Simulation summary

Crystal	Space group	System	Functional	Theoretical bandgap energy [eV]
LaCu2O4	C2/c, no. 15	-	HSE	1.81
BiSb11	Cm, no. 8	-	HSE	0.00
C15H9ClO2	P-1	-	HSE	3.20
Ta6W5Al	Immm	(001) surface, 20.5 Å film	HSE	0.00